Computed values

formula & space group & case & method & theoretical smallest valence-to-conduction band gap at the same k-point [eV] \\
\hline
C$_{4}$H$_{10}$Cl$_{2}$N$_{10}$Zn & C2/c & (001) biaxial strain, ε$_{∥}$ = +3.6%, ε$_{⊥}$ = 0 & rVV10 & 4.154 \\
K$_{3}$ClBr$_{2}$ & P-3m1 & - & HSE06 & 5.638 \\
ordered Hg$_{0.25}$Mg$_{0.75}$Se$_{0.75}$Te$_{0.25}$ & P3m1 & biaxial ε$_{∥}$ = -1.2%, (11-20) plane & PBEsol+D3 & 0.824 \\
CaZrN$_{2}$ & R-3m & biaxial ε$_{∥}$ = +0.5%, (0001) plane & GLLB-SC & 2.565 \\
BeCu2GeS4 & I-42m & - & HSE12 & 2.245 \\
BaMgTe$_{2}$ & Cmcm & - & LDA & 1.603 \\
AlBN$_{2}$ & Pm & external pressure of 5 GPa & rev-vdW-DF2 & 3.225 \\
BaYSe2Cl & P4/mmm & - & CAM-B3LYP & 5.514 \\